Computed values

According to r²SCAN+rVV10, Fm-3m HfO2(110), distorted by relaxation, on Fm-3m Cu(110) (remark: it rests on a soft mode; an idealized interface; this method failed its lab check) has an inverse interface capacitance with relaxed ions of 1.8 m²/F and an added equivalent oxide thickness with relaxed ions of 0.6 Å.